First-principles data

| crystal | symmetry | method | result |
|---|---|---|---|
| B1 magnesium selenide | - | SevenNet-l3i5 (machine-learned potential) | cell volume V (Z = 4) 167.1 Å³; volume per atom 20.89 Å³ |
| Mo4CoGaS8 | F-43m, cubic | PBEsol | cell volume V 942.2 Å³; number of formula units Z 4 |
| ordered Zr0.5Ti0.5S3 | Pm, monoclinic | HSE06+D3 | cell volume V 148.7 Å³; number of atoms in the cell 8 |
| CoPtNi2Si4 | I4mm, tetragonal | HISS | cell volume V 187.0 Å³; number of atoms in the cell 16 |
| MgZnGaPN4 | Pc, monoclinic | r2SCAN+D3(BJ)-ATM | cell volume V (16 atoms) 171.3 Å³ |
| NaAlV3O8 | Cm, monoclinic | r2SCAN+U | cell volume V 277.7 Å³; number of formula units Z 2 |
| HfPtSn | F-43m, cubic | PBE+D3 | cell volume V (Z = 4) 253.4 Å³ |
| BaPO3 | R3m, rhombohedral | r2SCAN+D4 | cell volume V (hexagonal axes, 30 atoms) 747.8 Å³ |
| dimercury oxide | Pn-3m, cubic | PET-OMAD-S (machine-learned potential) | cell volume V 131.9 Å³; number of atoms in the cell 6 |
| ordered Zr0.25Ti0.75S2 | R-3m, rhombohedral | HSE06+D3(BJ) | cell volume V (hexagonal axes, 36 atoms) 699.7 Å³ |
| LaIn2 | P6/mmm | r²SCAN | cell volume V (3 atoms) 84.84 Å³ |
| Ru2Ni | P-62m, hexagonal | PBEsol | cell volume V (6 atoms) 74.69 Å³ |
| Pb2AsI | R3m, rhombohedral | r²SCAN | cell volume V (hexagonal axes) 406.8 Å³; number of atoms in the cell 12 |
| HfTiPd4 | Cmmm, orthorhombic | PET-OMat-S (machine-learned potential) | cell volume V 196.7 Å³; number of formula units Z 2; volume per atom 16.39 Å³ |
| BaSrGa | F-43m, cubic | AM05 | cell volume V 490.0 Å³; number of atoms in the cell 12 |
| TaIrGe | F-43m, cubic | rSCAN | cell volume V (12 atoms) 213.7 Å³; volume per atom 17.80 Å³ |
| CoGa2 | P4/mmm, tetragonal | optB88-vdW | cell volume V 45.89 Å³; number of atoms in the cell 3; volume per atom 15.30 Å³ |
| Li2H3IO6 | Cm, monoclinic | r2SCAN+D4 | cell volume V 217.2 Å³; number of atoms in the cell 24 |
| CoAg6Al | P4/mmm, tetragonal | PET-OMat-S (machine-learned potential) | cell volume V (8 atoms) 133.2 Å³ |
| YInGa2Al2Sb6 | Cm, monoclinic | PBEsol | cell volume V 757.9 Å³; number of formula units Z 2 |
| Cr6GaP | Pm-3, cubic | PBEsol | cell volume V (8 atoms) 89.45 Å³ |
| Lu | P63/mmc | MACE-MPA-0 (machine-learned potential) | cell volume V 58.11 Å³; number of atoms in the cell 2 |
| Ge9Sn | Cm | PET-OMat-S (machine-learned potential) | cell volume V 504.0 Å³; number of formula units Z 2 |
| LaAlOTe2 | Pca21, orthorhombic | MACE-MPA-0 (machine-learned potential) | cell volume V 504.7 Å³; number of atoms in the cell 20; volume per atom 25.23 Å³ |